Simulation summary

Crystal	Space group	Case	Method	Remark	Result
Ni-Cu-Al compound NiCuAl	Cmcm	(0 1 0) surface plane, 17.6 Å film	LDA	-	workfunction 4.96 eV
La4SnSbSe2	P2/m	-	r2SCAN+rVV10	-	Se 4p PDOS at E_F (states/eV/Se atom) 0.046
hafnium gallium oxide Hf4GaO8	F-43m	-	TPSS	doubtful: it includes the strain energy of another functional's geometry	enthalpy of formation -2.91 eV atom⁻¹
Tb(NO3)3	P21/c	-	r2SCAN+rVV10	-	average Bader volume of Tb 13.1 Å³; average Bader volume of N 5.7 Å³; average Bader volume of O 14.2 Å³
LaW2Ge2C	P4/mmm	-	r2SCAN	-	DOS at E_F with SOC 0.37 per eV per atom
InCrF6	R-3	(01-12) surface, ending in F over 2 F, from the bulk band edges	HSE06	-	valence band maximum below the vacuum level 10.24 eV
Pr2Zr2O5S2	I4/mmm	-	HSE06	-	calculated band gap E_g 3.01 eV
La4Sb2N2Se	C2/m	-	r2SCAN+rVV10	-	La 5d electron count per atom (filled states) 1.7; lanthanum 5d band centre (filled states only, Fermi level at zero) -2.85 eV; La 4f electron count per atom (filled states) 0.2; lanthanum 4f band centre (filled states only, Fermi level at zero) -2.10 eV; Sb 5s electron count per atom (filled states) 1.6; antimony 5s band centre (filled states only, Fermi level at zero) -9.06 eV